Calculations on Pna21 BeSiN2(010) on R-3c AlF3(01-12) with r2SCAN+rVV10 with HSE06 band edges yield a valence band step from AlF3 to BeSiN2 of 3.41 eV and a conduction band step from AlF3 to BeSiN2 of -0.832 eV.

With r2SCAN with HSE06 band edges, we obtain for H_{i} in magnesium beryllium sulfide (MgBeS2) (space group I-42d) (growth conditions most conducive to defect formation) a defect formation energy with EF halfway between the VBM and CBM of 2.03 eV.

Calculations on the tetragonal BaTe2(101)/half-Heusler LiAlGe(110) heterointerface with r2SCAN+rVV10 with HSE06 band edges yield a valence band step from LiAlGe to BaTe2 of -0.124 eV and a conduction band step from LiAlGe to BaTe2 of 0.630 eV.

Calculations on lithium silver ruthenium oxide (LiAg3Ru2O6) (space group C2/m) (temperature: 600 K) with DFT-r2SCAN yield a lattice thermal conductivity κL in the a direction of 2.8 W m-1 K-1, a lattice thermal conductivity along [010] of 2.8 W m-1 K-1 and a c-axis lattice thermal conductivity of 6.5 W m-1 K-1.